Calculated properties

crystal & space group & system & method & result \\
\hline
Cu2Ga2SeTe3 & Cm & - & PET-MAD-S 1.6 (machine-learned potential) & ΔEf -0.38 eV per atom \\
MgNi2P & Cmcm & - & r2SCAN & worst-axis ρ0λ 13.9 ×10⁻¹⁶ Ω m² \\
MgZn7Se8 & F-43m & Cr atom occupying a Mg lattice site & HSE06 & 0–0 transition energy for electron capture starting from charge state +1 1.92 eV; lattice relaxation energy for electron capture by the +1 charge state 0.33 eV; avg. phonon energy (e⁻ capture at q = +1) 25 meV; Huang–Rhys factor S (lower bound, electron capture, q = +1) 13.1; classical CC-diagram barrier to nonradiative electron trapping by a defect of charge +1 1.90 eV; PL band maximum ħω_max for radiative capture of a CBM electron in charge state +1 1.59 eV \\
WPt2 & Immm & at 8 GPa & PBEsol & density of states within about 0.2 eV of the Fermi energy 0.532 states/eV per atom; Fermi-surface average of vF 5.878 10⁵ m/s \\